DFT results

formula	space group	system	theory	E_vac − E_CBM [eV]
Ca3Al2O6	I4/mmm	(101) surface, ending in AlO over O, from the bulk band edges	r²SCAN	1.51